Task: estimate the r2SCAN+rVV10 result for CuNb₂S₆ (C2/m).
Answer: unit-cell volume 348.1 Å³ and number of atoms in the cell 18

Q: What does GGA-PBEsol give for Sr₃Ga₃Ge₂NbO₁₄ (P321)?
A: The volume of the unit cell is 309.3 Å³ and the number of formula units Z is 1.

Q: What does PBE0+SOC give for Ba₂AgAuO₄ (C2/m)?
A: The unit-cell volume is 286.4 Å³, the number of formula units Z is 2 and the volume per atom is 17.90 Å³.

Task: estimate the GGA-PBEsol result for copper diselenide (P6₃/mmc).
Answer: cell volume 120.6 Å³ and number of formula units Z 2

Q: What does GGA-PBEsol give for AlIn5P2As3Sb (Cm)?
A: The cell volume V is 653.2 Å³ and the number of atoms in the cell is 24.

Task: estimate the AM05 result for KBiTiO₄ (P4/nmm).
Answer: conventional cell volume (Z = 2) 196.9 Å³

Task: estimate the r2SCAN+U result for Rb₂InMoF₆ (Fm3̄m).
Answer: unit cell volume 784.8 Å³, number of formula units Z 4 and volume per atom 19.62 Å³

Task: estimate the MACE-MPA-0 (machine-learned potential) result for LaMgPO (R3̄m).
Answer: conventional cell volume (hexagonal axes) 470.4 Å³ and number of atoms in the cell 24

Task: estimate the GGA-PBEsol result for K₅H₄F (R3̄m).
Answer: unit cell volume (hexagonal axes, Z = 3) 634.4 Å³

Task: estimate the r2SCAN+rVV10 result for RbTiPS₅ (C2/m).
Answer: volume of the unit cell 815.7 Å³ and number of formula units Z 4

Task: estimate the GGA-PBE result for NaLiNb₂O₆ (R3).
Answer: unit cell volume (hexagonal axes, 30 atoms) 370.6 Å³ and volume per atom 12.35 Å³

Task: estimate the r2SCAN+D4 result for Ga₉Sb₇Se₉ (P3).
Answer: unit cell volume 1483 Å³, number of atoms in the cell 50 and volume per atom 29.66 Å³